Calculated properties

compound  symmetry  theory  result
Mo5As4  I4/m, no. 87  PET-OMAD-S (machine-learned potential)  unit-cell volume (Z = 2) 297.8 Å³; volume per atom 16.54 Å³
VRh  Pmma, no. 51  LDA  unit-cell volume (Z = 2) 51.76 Å³
NaLiO  F-43m  LDA  unit-cell volume (12 atoms) 130.2 Å³
PbSnSSe  Cm, no. 8  HSE06  unit-cell volume (Z = 4) 442.3 Å³
KRhP  P4/nmm, no. 129  r2SCAN+rVV10  unit-cell volume 159.1 Å³; number of formula units Z 2
CsBiGeS4  P21/c, no. 14  vdW-DF-cx  unit-cell volume (28 atoms) 779.8 Å³
MgPt2Si2  C2/m, no. 12  r2SCAN  unit-cell volume 164.8 Å³; number of formula units Z 2; volume per atom 16.48 Å³
ordered Sn0.125Ge0.875  Amm2, no. 38  PBEsol  unit-cell volume 412.4 Å³; number of atoms in the cell 16; volume per atom 25.78 Å³